tetragonal Y2Ge2O7
functional: r²SCAN+rVV10
total magnetic moment per formula unit: 0.00 μB

CrIrGa [P3m1, no. 156]
functional: DFT (PBEsol)
remark: doubtful
magnetic moment: 0.14 μB/formula unit

MgScAlO4 [P2/m, no. 10]
functional: r²SCAN+rVV10
magnetic moment: 0.00 μB per formula unit

Nb2VN5 [Cmcm]
functional: r2SCAN meta-GGA
total spin moment: 0.00 μB per formula unit

Ni7LiCu4 [Pmm2, no. 25]
functional: HSE06 hybrid DFT
remark: another spin order may be lower
net moment per formula unit: 4.93 μB

SrIn2RuO6 [Pnma, no. 62]
functional: r2SCAN meta-GGA
magnetic moment per formula unit: 0.00 μB

NaMgAlO3 [C2/m]
functional: HSE06 hybrid DFT
net moment: 0.00 μB/formula unit

Sc2ZrN3 [P-3m1, no. 164]
functional: r2SCAN meta-GGA
net moment per formula unit: 0.00 μB